Calculated properties

r2SCAN+rVV10 predicts that CdSbAs (space group C2) has a net moment per formula unit of 0.00 μB. r2SCAN gives Pd6Mn2B (space group P4/mmm) a magnetic moment of 9.32 μB/formula unit. r2SCAN gives MnGa2As3 (space group Imm2) a M_tot per f.u. of 4.00 μ_B. r2SCAN gives Ge3Te4 (space group P1) a net moment of 0.00 μB/formula unit. HSE06 gives NaIn(CO3)2 (space group Pbcn) a total magnetic moment of 0.00 μB per formula unit. PBEsol predicts that ZnFe4Ti (space group F-43m) (remark: doubtful) has a magnetic moment of 5.6 μB/formula unit. r2SCAN+rVV10 gives V2ReO6Cl2 (space group P-3m1) a magnetic moment of 0.00 μB/formula unit. r2SCANh gives Sr2SiS4 (space group P2_1) a magnetic moment of 0.00 μB per formula unit. r2SCAN predicts that Ta2AgLiO6 (space group I4/mmm) has a net moment per formula unit of 0.00 μB. AM05 predicts that Ni9CrSc2 (space group P4/mmm) (remark: another spin order may be lower) has a magnetic moment of 0.87 μB per formula unit. r2SCAN predicts that Au2Ta4C3 (space group P-3m1) has a magnetic moment of 0.00 μB/formula unit. r2SCAN gives RbScS2O8 (space group R-3) a magnetic moment of 0.00 μB/formula unit. r2SCAN gives Co5Ru3 (space group Cmmm) a magnetic moment of 12.19 μB per formula unit. r2SCAN predicts that L21 GaTaNi2 has a total magnetic moment of 0.00 μB/formula unit. PBEsol gives Al2CrZr3C2 (space group P3m1) (remark: another spin order may be lower) a total spin moment of 1.10 μB per formula unit. WC predicts that FeSr2BaO5 (space group Immm) (remark: doubtful: the k-mesh, or the interpolation on it, may be too coarse) has a magnetic moment of 2.75 μB/formula unit. LDA predicts that Rh2CoFe5 (space group I4/mmm) has a M_tot per f.u. of 17.30 μ_B. r2SCAN+U predicts that Ti11PdO24 (space group Pmmm) has a total spin moment of 0.00 μB/formula unit. SCAN predicts that VHfS4 (space group Pc) (remark: another spin order may be lower) has a total spin moment per formula unit of 1.00 μB. r2SCAN gives Ag9Mg3La2 (space group C222) a total spin moment of 0.00 μB per formula unit. r2SCAN+rVV10 predicts that LaI2Cl (space group Cmcm) has a magnetic moment per formula unit of 0.00 μB. BEEF-vdW gives Co2PtCu4Al3 (space group P3m1) (remark: another spin order may be lower) a magnetic moment of 2.23 μB per formula unit. r2SCAN predicts that YLi2S3 (space group P-1) has a total spin moment per formula unit of 0.00 μB. r2SCAN gives ScRbS2 (space group R-3m) a total spin moment of 0.00 μB/formula unit.